First-principles data

With r²SCAN, we obtain for Li$_4$(OH)$_3$Br (#11) a hole mass 14° off the bc-plane normal of 8.6 mₑ, a hole effective mass along the b axis of 9.5 mₑ and an effective mass of holes at 14° to the c-axis of 9.5 mₑ.

With r²SCAN, we obtain for NaEr(PO$_4$)F (#12) a m$_h$* (19° from c*) of 3.6 mₑ, a hole effective mass along the b axis of 12 mₑ and a hole mass 19° off the a-axis of 15 mₑ.

With r²SCAN, we obtain for AgTe2F11 (Ima2) a hole effective mass along the a axis of 2.7 mₑ, a hole effective mass along the b axis of 3.6 mₑ and an effective mass of holes in the c direction of 4.9 mₑ.

Calculations on Nb$_{12}$O$_{29}$(SeO$_4$) (#5) with r²SCAN yield a hole effective mass along the b axis of 3.4 mₑ and an effective mass of holes at 7° to the c-axis of 23 mₑ.

With r²SCAN+rVV10, we obtain for In3ZrF7 (P1) a m$_h$* (23° from c*) of 0.67 mₑ, a hole mass 20° off the a-axis of 1.6 mₑ and an effective hole mass along a direction 10 degrees from the crystallographic b axis of 2.6 mₑ.

Calculations on RbTl(BH$_4$)$_2$ (#166) with r²SCAN yield a hole effective mass in the ab plane of 1.5 mₑ and an effective mass of holes in the c direction of 1.1 mₑ.

With r²SCAN, we obtain for Cs$_2$NaIF$_6$ (#2) a hole effective mass at 14° from the normal to the ac plane of 5.3 mₑ, a hole mass m$_h$ at 13 degrees from [101] of 6.9 mₑ and a hole mass m$_h$ at 15 degrees from [10$\bar{1}$] of 10 mₑ.

With r²SCAN+rVV10, we obtain for PrNdCl$_6$ (#174) a hole effective mass in the ab plane of 3.7 mₑ and an effective mass of holes in the c direction of 1.9 mₑ.

With r²SCAN+U, we obtain for RbUF5 (P21/c) an effective mass of holes in the c direction of 9.1 mₑ.

With r²SCAN, we obtain for CsSr$_2$TaO$_5$ (#71) a hole effective mass along the b axis of 4.1 mₑ, a hole effective mass along the a axis of 5.8 mₑ and an effective mass of holes in the c direction of 8.8 mₑ.

With r²SCAN, we obtain for Na$_2$PdF$_6$ (#150) a hole effective mass in the ab plane of 32 mₑ and an effective mass of holes in the c direction of 6.0 mₑ.

Calculations on C$_6$H$_2$O$_2$Br$_4$ (#14) with r²SCAN+rVV10 yield a hole effective mass along the b axis of 2.2 mₑ, a hole mass 2° off the a-axis of 8.9 mₑ and a m$_h$* (2° from c*) of 33 mₑ.

Calculations on Sc$_2$O$_2$IBr (#12) with r²SCAN+rVV10 yield a hole effective mass along the b axis of 0.26 mₑ, a m$_h$* (18° from c*) of 6.0 mₑ and a hole mass 18° off the a-axis of 18 mₑ.

With r²SCAN, we obtain for AgInO(SO$_4$) (#15) a hole effective mass along the b axis of 4.2 mₑ, a hole mass m$_h$ at 7 degrees from [10$\bar{1}$] of 6.4 mₑ and a hole mass m$_h$ at 7 degrees from [101] of 12 mₑ.